Calculated properties

According to r2SCAN with spin–orbit coupling, In₄CdAs₄Se [R3m] (remark: The undoped crystal's own electrons and holes change the coefficient by 10 μV/K or more up to 10¹⁸ per cm³ at 300 K, up to 10¹⁹ at 600 K and up to 10²⁰ at 900 K, and the second set's often at heavier doping and lower temperature too. Those values, of which some even have their sign reversed, hang on the gap, and on giving electrons and holes the same relaxation time. r2SCAN usually makes a gap too narrow. HSE06 gives these bands a gap of 0.35 eV) has an intrinsic Seebeck coefficient at room temperature of -120 uV/K, an intrinsic Seebeck coefficient at 600 K of -106 uV/K and an intrinsic Seebeck coefficient at 900 K of -102 uV/K.

At the r2SCAN with spin–orbit coupling level, Ag2GeO3 [Cmc21] (remark: The undoped crystal's own electrons and holes change the coefficient by 10 μV/K or more up to 10¹⁸ per cm³ at 300 K, up to 10²⁰ at 600 K and up to 10²⁰ at 900 K, and the second set's often at heavier doping and lower temperature too. Those values, of which some even have their sign reversed, hang on the gap, and on giving electrons and holes the same relaxation time. r2SCAN usually makes a gap too narrow. HSE06 gives these bands a gap of 1.18 eV) shows a thermopower S (undoped, c direction, 300 K) of -367 uV/K, a thermopower S (undoped, c direction, 600 K) of -209 uV/K and a thermopower S (undoped, c direction, 900 K) of -158 uV/K.